Computed values

With r²SCAN, we obtain for Y5Ni2Pt (I4/mcm) a field gradient Vzz (Ni) of 3.35 ×10²¹ V/m², a field gradient's asymmetry (Ni) of 0.28, a quadrupole coupling size (Ni) of 13.1 MHz and a highest NQR line (Ni) of 6.66 MHz.
Calculations on monoclinic Na₂Tl₃InBr₆ (C2/m) with r2SCAN+rVV10 shifted to the HSE06 gap yield a refractive index at 589 nm (at 24° from a) of 2.25, a refractive index at 589 nm (along b) of 2.25 and a refractive index at 589 nm (at 11° from c) of 2.29.
With HSE, we obtain for Y2O2Te (C2/c) a volume of 19 Å³ per atom.
Calculations on triclinic C₁₈H₂₀N₈O₂Pd (P1̄) with r2SCAN+rVV10 yield an electron density of states mass of 5.1 m_e, an effective density of conduction states at 300 K of 2.9e+20 per cm³, a distance to the next conduction band of 1.28 eV, a hole mass of 6.2 m_e, a hole density of states mass of 8.0 m_e and an effective density of valence states at 300 K of 5.7e+20 per cm³.
Calculations on triclinic YZnGaO₄ (P1) with r²SCAN yield a density of 5.56 g/cm³, an energy above competing phases of 38 meV/atom and a cohesive energy of 5.42 eV/atom.
Calculations on YZrZn3 (Cmcm) with r²SCAN yield a mean Bader charge (Y) of 1.62 e, a mean Bader charge (Zr) of 1.15 e and a mean Bader charge (Zn) of -0.92 e.
Calculations on GaSb3S3Te3 (Pm) with r2SCAN+D3(BJ) yield a lattice constant a of 6.965 Å, a lattice constant b of 3.937 Å, a lattice constant c of 10.29 Å, a density of 5.524 g/cm³, a mean distance to the nearest neighbour of 2.689 Å and a β of the conventional cell of 103.0 °.
Calculations on tetragonal HfMnCo₂Ir₂Al₂ (P4̄m2) with r²SCAN yield a volume of 14 Å³ per atom.
Experimentally, SiP (Cmc21) has a density of 2.4 g/cm³ (powder). Calculations on rhombohedral SiP (R3m) with r2SCAN+D3(BJ) yield a lattice constant a of 3.507 Å, a lattice constant c of 22.89 Å, a density of 2.413 g/cm³, a mean distance to the nearest neighbour of 2.257 Å and a mean distance from Si to its 4 nearest neighbours of 2.282 Å.
Calculations on Cs3TiTe3 (C2/m) with r2SCAN+rVV10 yield a volume of 45 Å³ per atom.
With r²SCAN, we obtain for triclinic PrMoO₄Br (P1̄) a mean Bader charge (Pr) of 2.29 e, a mean Bader charge (Mo) of 2.76 e, a mean Bader charge (O) of -1.08 e and a mean Bader charge (Br) of -0.71 e.
Calculations on NiPd2Pt (C2/m) with r²SCAN yield a formation energy of 0.0 eV per atom.